Computed values

KCdZnBr5 [C2/c, No. 15] by r2SCAN+rVV10 -> calculated least direct gap 3.26 eV
Al5O8 [P63mc, No. 186] by DFT-r2SCAN -> electrons per atom (filled shells, Al 3p) 0.7, band centre from the Fermi level (filled shells, Al 3p) -4.19 eV, electrons per atom (filled shells, O 2p) 5.1, band centre from the Fermi level (filled shells, O 2p) -3.06 eV
Ba2Cu2Cd2S5 [C2/m, No. 12], vacant copper site, growth conditions giving the lowest defect formation energy by r2SCAN with HSE06 band edges (remark: further charges may be stable) -> formation energy with Fermi level in mid gap 0.04 eV
HgTi2O5 [P-1], (1-11) surface by DFT-r2SCAN -> surface energy 0.38 J/m2
TbTmCu2O2Se2 [P4mm, No. 99] by DFT-HSE06 (remark: 4f levels left out) -> calculated least direct gap 2.35 eV
CrNi2Pd [P4/mmm, No. 123] by DFT-r2SCAN -> mean Bader basin volume (Cr) 10.6 Å³, mean Bader basin volume (Ni) 12.0 Å³, mean Bader basin volume (Pd) 14.6 Å³
MgO(100) [Fm-3m]/HgCdTe2(001) [P-4m2] [zincblende (100)] interface by r2SCAN+rVV10 with HSE06 band edges -> valence offset (film less substrate) -1.23 eV, conduction offset (film less substrate) 5.03 eV
CaInCl3 [Cmcm, No. 63] by DFT-r2SCAN -> lowest optical phonon at the zone centre (negative if imaginary) 21.76 cm⁻¹, mean electronic relative permittivity 3.502, long-wavelength refractive index (mean over directions) 1.871
LiBa2ReN4 [P21/m], (001) surface, ending in Ba over LiN, from the bulk band edges by DFT-HSE06 -> surface electron affinity 0.78 eV
Cu2InAlSe4 [I-4, No. 82] by DFT-HSE06 -> energy of formation -0.70 eV/atom
La3In2Al4 [C2/m, No. 12] by DFT-r2SCAN -> field gradient Vzz (In) 1.94 ×10²¹ V/m², field gradient's asymmetry (In) 0.32, quadrupole coupling size (In) 36.2 MHz, highest NQR line (In) 5.98 MHz
LaCu2Au10 [Fmmm] by DFT-r2SCAN -> electrons per atom (filled shells, Au 5d) 9.7, band centre from the Fermi level (filled shells, Au 5d) -4.47 eV
WPtAu [P4/nmm, No. 129] by DFT-r2SCAN -> mean interband ε2 from 800 to 2500 nm 47
BiGa3(BO3)4 [R32, No. 155] by DFT-r2SCAN -> static permittivity 13.5
C12H16Cl4N2O6Pt [P-1, No. 2] by r2SCAN+rVV10 -> hole mass (at 3° from a) 38 m_e
Sc2Pt9Bi [P4/mmm, No. 123], cobalt on the platinum site (site 3 of 4), 1-in-18 replacement by DFT-PBEsol -> lattice constant a 3.977 Å, lattice constant c 12.07 Å, mean distance from the doped site to its 12 nearest neighbours 2.762 Å, change in volume per atom -0.835 %
amorphous Ga2O3, Cl on O's site, mean over sites, Fermi level at the valence band's top, against Cl2 molecules and O2 molecules by DFT-HSE06 (remark: this method failed its lab check; a learned potential made the glass; only 3 of 6 sites gave a value; the carrier often lies away from the defect) -> formation energy (charge 0) 4.16 eV
ScNi4Ga2 [Fmmm, No. 69] by DFT-r2SCAN -> states at the Fermi level 0.76 per eV per atom
Ca12Al14O33 [I-4, No. 82], CB electrons by HSE06 + SOC -> Seebeck coefficient at 600 K (doping 1e+18 per cm³) -501 μV/K, Seebeck coefficient at 600 K (doping 1e+19 per cm³) -305 μV/K, Seebeck coefficient at 600 K (doping 1e+20 per cm³) -129 μV/K
Ag5Zn2Ga5 [C2/m, No. 12] by DFT-r2SCAN -> shear modulus 20.1 GPa, Young's modulus 55.2 GPa, Poisson ratio 0.38, density 8.05 g/cm³, hydrostatic bulk modulus 67.4 GPa, universal anisotropy index 1.8
B1 LaP, vacant lanthanum site, growth conditions giving the lowest defect formation energy by r2SCAN+rVV10 with HSE06 band edges (remark: further charges may be stable) -> formation energy with Fermi level in mid gap 3.90 eV
YbIn2 [P63/mmc, No. 194] by DFT-r2SCAN -> field gradient Vzz (In) 3.95 ×10²¹ V/m², field gradient's asymmetry (In) 0.00, quadrupole coupling size (In) 73.8 MHz, highest NQR line (In) 12.3 MHz
Ca6Pb2NF [Fm-3m] by DFT-r2SCAN -> distance to the next valence band 0.00 eV
Na3BP2 [P21/c, No. 14], vacant phosphorus site, 4e position (0.45, 0.06, 0.73), grown under conditions most conducive to this defect by r2SCAN with HSE06 band edges (remark: further charges may be stable) -> formation energy with Fermi level in mid gap 2.28 eV